Compound	Symmetry	Case	Theory	Remark	Result	expt.
film of trigonal BeF2(10-10) on monoclinic ScNbO4(010)	-	-	r2SCAN+rVV10	-	ideal work of separation (W_sep) 1.55 J/m^2; minimum atom–atom distance between film and substrate 1.65 Å; potential step due to the interface dipole 2.22 eV	-
MgB9N	R-3m	-	DFT (r2SCAN)	-	Pugh's ratio B/G 1.21; longitudinal wave speed c_L 13.2 km s⁻¹; v_t 8.30 km s⁻¹; mean acoustic wave velocity 9.14 km s⁻¹; Debye temperature T_D 1368 K; κ_L,min 4.2 W/m-K	-
ZnBeTe2	Pmn21	-	r2SCAN+rVV10	-	lattice vibrational free energy at 50 K 37 meV per atom; lattice vibrational free energy at 100 K 32 meV per atom; lattice vibrational free energy at 200 K 12 meV per atom; lattice vibrational free energy at 298 K -17 meV per atom; lattice vibrational free energy at 600 K -150 meV per atom; lattice vibrational free energy at 1000 K -385 meV per atom	-
Y2Ga2Te (yttrium gallium telluride)	R-3m	-	DFT (r2SCAN)	-	electric field gradient V_zz at Y 1.20 ×10²¹ V/m²; (V_xx − V_yy)/V_zz at the Y site 0.00; electric field gradient V_zz at Ga -1.01 ×10²¹ V/m²; (V_xx − V_yy)/V_zz at the Ga site 0.00; Ga quadrupolar coupling magnitude 4.17 MHz; highest nuclear quadrupole resonance frequency of gallium 2.09 MHz	-
RbCuCrTe2S	P21/m	-	r2SCAN+rVV10	-	DOS(E_F) 0.34 per eV per atom	-
chalcopyrite CuGaTe2	I-42d	-	hybrid DFT (HSE06)	-	theoretical VBM–CBM gap 1.32 eV	band gap = 1.18 eV (chalcopyrite)
claudetite (As2O3)	P21/c	-	hybrid DFT (HSE06)	-	theoretical VBM–CBM gap 3.97 eV	band gap = 4.0 eV (monoclinic)
CsHF	C2/m	ε_[100] = +0.75%, uniaxial	DFT (r2SCAN)	-	softest optical mode frequency at q = 0 (negative if unstable) 34.00 cm^-1; mean electronic dielectric constant ε_∞ 2.054; mean long-wavelength refractive index 1.433	-
Rh2SbTe	P-6m2	-	DFT (r2SCAN)	-	reflectivity at 450 nm 43 %; reflectivity at 550 nm 51 %; reflectivity at 633 nm 56 %; reflectivity at 650 nm 58 %	-
tungsten disulfide (WS2)	P-6m2	F incorporated on the S sublattice, 2h position, fractional coordinates 1/3, 2/3, 0.08	r2SCAN+rVV10 with HSE06 band edges	-	(+1/0) thermodynamic transition level above the valence band edge 0.75 eV; (+1/0) thermodynamic transition level below the conduction band edge 0.93 eV; (0/−1) thermodynamic transition level above the valence band edge 1.41 eV; (0/−1) thermodynamic transition level below the conduction band edge 0.27 eV	-
Hg3Mg2Se5	R3m	-	DFT (PBEsol)	-	softest optical mode frequency at q = 0 (negative if unstable) 18.14 cm^-1	-
intermetallic NbAgCo3Ni	R3m	-	DFT (LDA)	doubtful	cell volume per atom 11.8 A^3/atom	-
Sr3Ge2N2	P21/m	-	DFT (r2SCAN)	-	bulk modulus 55 GPa	-
Ba6SnNb4O18 (barium tin niobium oxide)	R-3m	W incorporated on the Nb sublattice, Wyckoff site 6c, atomic coordinates 0, 0, 0.45	r2SCAN with HSE06 band edges	further charges may be stable	(+1/0) thermodynamic transition level above the valence band edge 3.93 eV	-
ordered In0.5Ga1.5O3	R3	temperature: 900, bands: hse06, carriers: electrons, doping: 19	strained cells' stresses (r2SCAN)	-	longitudinal elastic constant supplied to AMSET 331 GPa	-
SrZn2Sb2 (strontium zinc antimonide)	P-3m1	-	DFT (r2SCAN)	-	formation energy per atom -0.61 eV/atom	-
C7H6CuMo2N4O7	P-1	-	r2SCAN+rVV10	-	cell volume per atom 10.1 A^3/atom	-
intermetallic YPt2Cu2	I4/mmm	-	DFT (r2SCAN)	-	DOS(E_F) 0.28 per eV per atom	-
intermetallic SrNi2Ir	R3m	-	DFT (r2SCAN)	-	electric field gradient V_zz at Sr -10.6 ×10²¹ V/m²; (V_xx − V_yy)/V_zz at the Sr site 0.00; Sr quadrupolar coupling magnitude 78.1 MHz; highest nuclear quadrupole resonance frequency of strontium 13.0 MHz	-
Y12Co6Si (yttrium cobalt silicide)	Im-3	-	DFT (r2SCAN)	-	interstitial electron count per f.u. 1.45	-
epsilon-ditungsten carbide (21-31)	-	-	DFT (r2SCAN)	-	vacuum work function 4.36 eV	W2C (phase not stated): work function = 4.58 eV (Richardson value, A = 190 A/cm2K2, thermionic emission)
Si(001) contacted by Hf5Si3, with segregated Te	-	-	DFT (r2SCAN)	-	interfacial energy σ 0.93 J/m^2	-
Cs2RbSnF6 (cesium rubidium tin fluoride)	R-3m	-	DFT (r2SCAN)	-	number of 5p electrons per cesium atom in filled states 5.9; barycentre of the filled part of the Cs 5p band referenced to the valence band edge E_v -8.05 eV; number of 4p electrons per rubidium atom in filled states 6.0; barycentre of the filled part of the Rb 4p band referenced to the valence band edge E_v -10.37 eV; number of 5s electrons per tin atom in filled states 1.2; barycentre of the filled part of the Sn 5s band referenced to the valence band edge E_v -4.71 eV	-
MnCoGa2	I4/mmm	-	r2SCAN with spin–orbit coupling	-	m_L(Co) with spins along the c direction 0.047 Bohr magnetons; m_L(Co) with spins along the a direction 0.070 Bohr magnetons	-
Y5Ge4 (yttrium germanide)	Cmce	-	DFT (r2SCAN)	-	temperature coefficient of resistivity at 300 K 0.35 % per K; ρ(77 K) 20 micro-ohm cm; 8 nm wire resistivity at 300 K along the best of three axes 98 micro-ohm cm; current-weighted electron mean free path at 300 K 4.3 nm; τ_Drude (300 K) 9.0 fs; electronic thermal conductivity from the Wiedemann–Franz law at 300 K 6.7 W/m-K	-
intermetallic Zr2Ni6Cu	C2/m	-	DFT (r2SCAN)	-	cell volume per atom 12.8 A^3/atom	-
TaMoReSe6 (tantalum molybdenum rhenium selenide)	Cm	two-dimensional crystal, 3L	BEEF-vdW	-	surface electron affinity (EA) 4.48 eV	-
Tl2TiO5 (thallium titanium oxide)	Pnma	(013) surface	DFT (r2SCAN)	-	specific surface energy 0.89 J/m^2	-
Ba2CuO2Se	P4/mmm	at 300 K	DFT (r2SCAN)	-	cubic-to-harmonic force ratio in percent at classical thermal displacements 18; four-phonon percentage of the total scattering rate of heat-carrying phonons 7; percentage contribution of tunneling to thermal conductivity 3	-
ethylene glycol (C2H6O2)	-	-	r2SCAN+rVV10	-	ΔE_hull 157 meV per atom; E_coh per atom 4.06 eV/atom; mass per unit volume 1.40 g/cm^3	-
cinnabar-type mercury selenide	P3121	-	G0W0 from r2SCAN (with r2SCAN's spin-orbit coupling added)	-	theoretical minimum direct gap minus fundamental gap from G0W0 with spin-orbit coupling 0.05 eV	-
FeRh2Ge (iron rhodium germanide)	Fm-3m	-	DFT (PBEsol)	doubtful	average DOS within approximately ±0.2 eV of the Fermi level 1.334 states/eV per atom	-